Simulation summary

FeRuRhGe in F-43m
functional: MS-PBEl
volume of the unit cell: 213.3 Å³
number of atoms in the cell: 16

NbF$_5$ (niobium(V) fluoride) in C2/m
functional: optB88-vdW
volume of the unit cell (48 atoms): 674.9 Å³

Li3VO4 in I-43m
functional: PBEsol
cell volume V (64 atoms): 531.4 Å³

CaMgSi (calcium magnesium silicide) in Pnma
functional: r²SCAN+rVV10
volume of the unit cell: 271.6 Å³
number of atoms in the cell: 12
volume per atom: 22.63 Å³

TlSc$_4$S$_3$ in P6$_3$/mmc
functional: r2SCAN
volume of the unit cell: 310.4 Å³
number of formula units Z: 2

Y$_3$PAs$_2$ in C2/m
functional: r2SCAN
unit-cell volume (12 atoms): 289.2 Å³

ZrTi$_3$O$_8$ in P2
functional: MACE-MPA-0 (machine-learned potential)
unit cell volume: 133.8 Å³
number of atoms in the cell: 12
volume per atom: 11.15 Å³

Tl4CdF6 in I4/mmm
functional: HSEsol
unit cell volume (Z = 2): 432.7 Å³
volume per atom: 19.67 Å³

AuMgPb$_8$ in C222
functional: MACE-MPA-0 (machine-learned potential)
unit-cell volume (20 atoms): 614.8 Å³
volume per atom: 30.74 Å³

Mg3ZnO4 in Pm-3m
functional: PBEsol
conventional cell volume (8 atoms): 75.66 Å³
volume per atom: 9.458 Å³

Pb2ZnF6 in P21/c
functional: r2SCAN
unit cell volume: 250.7 Å³
number of atoms in the cell: 18

ZrVCu$_2$Si$_4$ in P4mm
functional: HSE06
volume of the conventional unit cell (Z = 1): 111.5 Å³

YTiFe$_4$ in F-43m
functional: r2SCAN
unit cell volume: 361.7 Å³
number of atoms in the cell: 24

K2NaMn2F7 in I4/mmm
functional: PBE+U
cell volume (Z = 2): 387.4 Å³
volume per atom: 16.14 Å³

Cd$_3$Zn$_2$STe$_4$ in R3m
functional: HSE06
unit cell volume (hexagonal axes): 925.5 Å³
number of atoms in the cell: 30

W$_5$Mn$_4$Ru in P4/mmm
functional: r2SCAN
volume of the unit cell (Z = 1): 141.5 Å³
volume per atom: 14.15 Å³

Na$_2$ZnSnTe$_4$ in I-4
functional: HISS+SOC
unit-cell volume (16 atoms): 573.6 Å³
volume per atom: 35.85 Å³

RbAcPd$_6$O$_8$ in Pm-3
functional: r2SCAN
volume of the conventional unit cell: 209.6 Å³
number of formula units Z: 1

KLiZnTe$_2$ in I-4m2
functional: PBEsol
conventional cell volume: 276.6 Å³
number of atoms in the cell: 10

O3-LiVO$_2$
functional: r²SCAN+U
conventional cell volume (hexagonal axes, 12 atoms): 107.3 Å³

TiMoN in F222
functional: PBE
cell volume: 289.3 Å³
number of formula units Z: 8

Ca$_{16}$Mg$_7$TiBi$_{16}$ in P1
functional: r²SCAN+rVV10
volume of the unit cell: 1236 Å³
number of atoms in the cell: 40

Bi$_2$(SeO$_3$)$_2$(SeO$_4$) in C2/c
functional: r²SCAN+rVV10
volume of the conventional unit cell: 869.4 Å³
number of formula units Z: 4

Zn$_3$S$_2$F$_2$ in I-4m2
functional: r²SCAN+rVV10
unit cell volume (28 atoms): 465.9 Å³